Simulation summary

Calculations on Ag₅Sb in Cmmm, orthorhombic with r2SCAN meta-GGA yield a number of 4d electrons per silver atom in filled states of 9.9, a mean energy of the filled silver 4d states measured from the Fermi level of -4.79 eV, a number of 5s electrons per antimony atom in filled states of 1.8, a mean energy of the filled antimony 5s states measured from the Fermi level of -9.40 eV, a number of 5p electrons per antimony atom in filled states of 3.9 and a mean energy of the filled antimony 5p states measured from the Fermi level of -3.39 eV.
Calculations on Nb₅Ni₄As₄ in I4/m, tetragonal with r2SCAN meta-GGA yield a number of 4p electrons per arsenic atom in filled states of 3.6 and a mean energy of the filled arsenic 4p states measured from the Fermi level of -5.32 eV.
Calculations on Pt(NH3)2(NO2)2 in C2/m with r2SCAN+rVV10 yield a number of 5d electrons per platinum atom in filled states of 8.5, an occupied Pt 5d band center relative to the valence band maximum of -1.39 eV, a number of 2p electrons per oxygen atom in filled states of 4.5, an occupied O 2p band center relative to the valence band maximum of -3.39 eV, a number of 2p electrons per nitrogen atom in filled states of 3.4 and an occupied N 2p band center relative to the valence band maximum of -6.41 eV.
With r2SCAN meta-GGA, we obtain for Ba₂Pd₄In₃Sn in P-4m2, tetragonal a number of 5p electrons per barium atom in filled states of 6.0, a mean energy of the filled barium 5p states measured from the Fermi level of -13.58 eV, a number of 4d electrons per palladium atom in filled states of 9.4, a mean energy of the filled palladium 4d states measured from the Fermi level of -2.92 eV, a number of 5s electrons per indium atom in filled states of 1.4 and a mean energy of the filled indium 5s states measured from the Fermi level of -5.47 eV.
Calculations on V₁₂Ga₃Si in Pmmm, orthorhombic with r2SCAN meta-GGA yield a number of 3p electrons per silicon atom in filled states of 3.2 and a mean energy of the filled silicon 3p states measured from the Fermi level of -3.61 eV.
With r2SCAN meta-GGA, we obtain for BaAt2O7H2 in C2/c a number of 5p electrons per barium atom in filled states of 5.9, an occupied Ba 5p band center relative to the valence band maximum of -9.59 eV, a number of 6p electrons per astatine atom in filled states of 2.1, an occupied At 6p band center relative to the valence band maximum of -4.23 eV, a number of 2p electrons per oxygen atom in filled states of 5.0 and an occupied O 2p band center relative to the valence band maximum of -1.75 eV.
Calculations on CdRuTeO₆ in P-31c, trigonal with r2SCAN meta-GGA yield a number of 4d electrons per cadmium atom in filled states of 9.9, an occupied Cd 4d band center relative to the valence band maximum of -7.60 eV, a number of 4d electrons per ruthenium atom in filled states of 5.8, an occupied Ru 4d band center relative to the valence band maximum of -3.70 eV, a number of 5s electrons per tellurium atom in filled states of 0.8 and an occupied Te 5s band center relative to the valence band maximum of -10.66 eV.
Calculations on Ca₅Rh₂Au in I4/mcm, tetragonal with r2SCAN meta-GGA yield a number of 4d electrons per rhodium atom in filled states of 9.0, a mean energy of the filled rhodium 4d states measured from the Fermi level of -1.80 eV, a number of 5d electrons per gold atom in filled states of 9.9 and a mean energy of the filled gold 5d states measured from the Fermi level of -4.71 eV.
With r2SCAN+rVV10, we obtain for NHS2O4Cl2 in P21/c a number of 3p electrons per chlorine atom in filled states of 5.1, an occupied Cl 3p band center relative to the valence band maximum of -1.48 eV, a number of 2p electrons per oxygen atom in filled states of 4.7 and an occupied O 2p band center relative to the valence band maximum of -2.68 eV.
With r2SCAN meta-GGA, we obtain for Li2HfO3 in C2/c a number of 5d electrons per hafnium atom in filled states of 1.8, an occupied Hf 5d band center relative to the valence band maximum of -2.93 eV, a number of 2p electrons per oxygen atom in filled states of 5.1 and an occupied O 2p band center relative to the valence band maximum of -1.82 eV.
Calculations on Co2Ni2Ga in R-3m with r2SCAN meta-GGA yield a number of 3d electrons per cobalt atom in filled states of 7.7, a mean energy of the filled cobalt 3d states measured from the Fermi level of -3.04 eV, a number of 3d electrons per nickel atom in filled states of 8.9, a mean energy of the filled nickel 3d states measured from the Fermi level of -1.98 eV, a number of 4s electrons per gallium atom in filled states of 1.3 and a mean energy of the filled gallium 4s states measured from the Fermi level of -7.87 eV.
With r2SCAN+rVV10, we obtain for LiSrInAs2 in C2/m a number of 5s electrons per indium atom in filled states of 1.1, an occupied In 5s band center relative to the valence band maximum of -6.20 eV, a number of 5p electrons per indium atom in filled states of 1.8, a number of 4s electrons per arsenic atom in filled states of 1.6, an occupied As 4s band center relative to the valence band maximum of -10.30 eV and a number of 4p electrons per arsenic atom in filled states of 4.4.
With r2SCAN+rVV10, we obtain for K₇O₂I₂Cl in I4/mmm, tetragonal a number of 3p electrons per potassium atom in filled states of 6.0, an occupied K 3p band center relative to the valence band maximum of -14.09 eV, a number of 2p electrons per oxygen atom in filled states of 5.4, an occupied O 2p band center relative to the valence band maximum of -0.48 eV, a number of 5p electrons per iodine atom in filled states of 5.7 and an occupied I 5p band center relative to the valence band maximum of -3.43 eV.
With r2SCAN meta-GGA, we obtain for La₆Co₁₃Tl in I4/mcm, tetragonal a number of 6s electrons per thallium atom in filled states of 1.3, a mean energy of the filled thallium 6s states measured from the Fermi level of -6.57 eV, a number of 6p electrons per thallium atom in filled states of 2.3 and a mean energy of the filled thallium 6p states measured from the Fermi level of -1.02 eV.
Calculations on Sc₂Cu₂Ga₃ in Cmcm, orthorhombic with r2SCAN meta-GGA yield a number of 3d electrons per scandium atom in filled states of 1.8, a mean energy of the filled scandium 3d states measured from the Fermi level of -1.67 eV, a number of 3d electrons per copper atom in filled states of 9.7, a mean energy of the filled copper 3d states measured from the Fermi level of -3.37 eV, a number of 4s electrons per gallium atom in filled states of 1.2 and a mean energy of the filled gallium 4s states measured from the Fermi level of -6.75 eV.
With r2SCAN meta-GGA, we obtain for ordered Ni₃Sn₀.₂₅Ge₀.₇₅ in P4/mmm, tetragonal a number of 3d electrons per nickel atom in filled states of 8.9, a mean energy of the filled nickel 3d states measured from the Fermi level of -1.95 eV, a number of 5s electrons per tin atom in filled states of 1.5, a mean energy of the filled tin 5s states measured from the Fermi level of -8.68 eV, a number of 5p electrons per tin atom in filled states of 2.9 and a mean energy of the filled tin 5p states measured from the Fermi level of -4.75 eV.
With r2SCAN+U, we obtain for Sr₃MnSn₂O₉ in P-3m1, trigonal a number of 2p electrons per oxygen atom in filled states of 5.2 and an occupied O 2p band center relative to the valence band maximum of -2.12 eV.
With r2SCAN+rVV10, we obtain for MgSb in Pbca, orthorhombic a number of 5s electrons per antimony atom in filled states of 1.8, an occupied Sb 5s band center relative to the valence band maximum of -8.92 eV, a number of 5p electrons per antimony atom in filled states of 4.3 and an occupied Sb 5p band center relative to the valence band maximum of -2.10 eV.
Calculations on Hf4Zr3Ti in Pmm2 with r2SCAN meta-GGA yield a number of 5d electrons per hafnium atom in filled states of 3.0, a mean energy of the filled hafnium 5d states measured from the Fermi level of -1.58 eV, a number of 4d electrons per zirconium atom in filled states of 3.3, a mean energy of the filled zirconium 4d states measured from the Fermi level of -1.53 eV, a number of 3d electrons per titanium atom in filled states of 2.9 and a mean energy of the filled titanium 3d states measured from the Fermi level of -1.19 eV.
Calculations on Y₄GeSb₂Se in P2/m, monoclinic with r2SCAN+rVV10 yield a number of 5s electrons per antimony atom in filled states of 1.5, a mean energy of the filled antimony 5s states measured from the Fermi level of -9.19 eV, a number of 5p electrons per antimony atom in filled states of 3.9, a mean energy of the filled antimony 5p states measured from the Fermi level of -2.27 eV, a number of 4p electrons per selenium atom in filled states of 4.7 and a mean energy of the filled selenium 4p states measured from the Fermi level of -4.32 eV.
With r2SCAN meta-GGA, we obtain for Nb11Ru in Immm a number of 4d electrons per niobium atom in filled states of 4.2, a mean energy of the filled niobium 4d states measured from the Fermi level of -1.76 eV, a number of 4d electrons per ruthenium atom in filled states of 7.2 and a mean energy of the filled ruthenium 4d states measured from the Fermi level of -2.67 eV.
Calculations on Zr₆Ni₂₀P₁₃ in P-6, hexagonal with r2SCAN meta-GGA yield a number of 4d electrons per zirconium atom in filled states of 3.3, a mean energy of the filled zirconium 4d states measured from the Fermi level of -3.14 eV, a number of 3d electrons per nickel atom in filled states of 8.8, a mean energy of the filled nickel 3d states measured from the Fermi level of -2.64 eV, a number of 3p electrons per phosphorus atom in filled states of 3.8 and a mean energy of the filled phosphorus 3p states measured from the Fermi level of -5.55 eV.
With r2SCAN meta-GGA, we obtain for Cu₆TiVSe₈ in P-4m2, tetragonal a number of 3d electrons per copper atom in filled states of 9.7, a mean energy of the filled copper 3d states measured from the Fermi level of -2.19 eV, a number of 3d electrons per titanium atom in filled states of 2.9, a mean energy of the filled titanium 3d states measured from the Fermi level of -2.02 eV, a number of 3d electrons per vanadium atom in filled states of 3.9 and a mean energy of the filled vanadium 3d states measured from the Fermi level of -2.34 eV.
With r2SCAN+rVV10, we obtain for Rb₃K₃Te₄S₂ in P-62m, hexagonal a number of 4p electrons per rubidium atom in filled states of 6.0, an occupied Rb 4p band center relative to the valence band maximum of -10.95 eV, a number of 3p electrons per potassium atom in filled states of 6.0, an occupied K 3p band center relative to the valence band maximum of -14.22 eV, a number of 5s electrons per tellurium atom in filled states of 1.8 and an occupied Te 5s band center relative to the valence band maximum of -10.22 eV.
Calculations on NiRh2InC in P4/mmm with r2SCAN meta-GGA yield a number of 3d electrons per nickel atom in filled states of 8.8, a mean energy of the filled nickel 3d states measured from the Fermi level of -2.02 eV, a number of 4d electrons per rhodium atom in filled states of 8.1, a mean energy of the filled rhodium 4d states measured from the Fermi level of -3.21 eV, a number of 5s electrons per indium atom in filled states of 1.1 and a mean energy of the filled indium 5s states measured from the Fermi level of -7.23 eV.
With r2SCAN+rVV10, we obtain for C₁₃H₁₇FO₃S in P2₁, monoclinic a number of 2p electrons per carbon atom in filled states of 2.9, an occupied C 2p band center relative to the valence band maximum of -4.01 eV, a number of 1s electrons per hydrogen atom in filled states of 0.7, an occupied H 1s band center relative to the valence band maximum of -4.38 eV, a number of 2p electrons per oxygen atom in filled states of 4.7 and an occupied O 2p band center relative to the valence band maximum of -3.34 eV.
With r2SCAN+rVV10, we obtain for Rb3PaNp3S8 in R-3m a number of 5f electrons per neptunium atom in filled states of 4.2, an occupied Np 5f band center relative to the valence band maximum of -1.07 eV, a number of 3p electrons per sulfur atom in filled states of 4.7 and an occupied S 3p band center relative to the valence band maximum of -3.60 eV.
Calculations on Na₂SnSe₃ in P2₁/c, monoclinic with r2SCAN+rVV10 yield a number of 5s electrons per tin atom in filled states of 1.2, an occupied Sn 5s band center relative to the valence band maximum of -7.74 eV, a number of 5p electrons per tin atom in filled states of 2.1, a number of 4p electrons per selenium atom in filled states of 4.8 and an occupied Se 4p band center relative to the valence band maximum of -1.56 eV.
With r2SCAN meta-GGA, we obtain for Hf₅Mn₄Pt in P4/mmm, tetragonal a number of 5d electrons per hafnium atom in filled states of 3.1, a mean energy of the filled hafnium 5d states measured from the Fermi level of -2.32 eV, a number of 3d electrons per manganese atom in filled states of 5.9, a mean energy of the filled manganese 3d states measured from the Fermi level of -1.83 eV, a number of 5d electrons per platinum atom in filled states of 8.9 and a mean energy of the filled platinum 5d states measured from the Fermi level of -4.45 eV.
With r2SCAN meta-GGA, we obtain for AgCNH₂S₂ in I-42d, tetragonal a number of 4d electrons per silver atom in filled states of 9.9, an occupied Ag 4d band center relative to the valence band maximum of -2.78 eV, a number of 2p electrons per carbon atom in filled states of 2.0, an occupied C 2p band center relative to the valence band maximum of -5.71 eV, a number of 2p electrons per nitrogen atom in filled states of 3.9 and an occupied N 2p band center relative to the valence band maximum of -6.77 eV.
With r2SCAN meta-GGA, we obtain for Y₂Ni₄ZnAs₃ in P-4m2, tetragonal a number of 4s electrons per arsenic atom in filled states of 1.6, a mean energy of the filled arsenic 4s states measured from the Fermi level of -12.28 eV, a number of 4p electrons per arsenic atom in filled states of 3.9 and a mean energy of the filled arsenic 4p states measured from the Fermi level of -4.49 eV.
With r2SCAN meta-GGA, we obtain for Nb₃Mn₇FeIn in P3m1, trigonal a number of 4d electrons per niobium atom in filled states of 4.4, a mean energy of the filled niobium 4d states measured from the Fermi level of -2.20 eV, a number of 3d electrons per manganese atom in filled states of 5.7, a mean energy of the filled manganese 3d states measured from the Fermi level of -2.53 eV, a number of 3d electrons per iron atom in filled states of 6.8 and a mean energy of the filled iron 3d states measured from the Fermi level of -2.11 eV.